DFT results

Q: What does DFT (PBEsol) give for inverse perovskite Lu3InN?
A: The relative temperature coefficient of the electron-phonon resistivity, d(ln ρ)/dT, at 300 K is 0.38 % per K.